DFT results

Task: estimate the r²SCAN result for tetragonal Ba₂Pd₃PtSn₄ (P-4m2).
Answer: N_5d(E_F) of Ba in states/(eV·Ba atom) 0.52, N_4d(E_F) of Pd in states/(eV·Pd atom) 0.26, N_5d(E_F) of Pt in states/(eV·Pt atom) 0.36, N_5s(E_F) of Sn in states/(eV·Sn atom) 0.054 and N_5p(E_F) of Sn in states/(eV·Sn atom) 0.61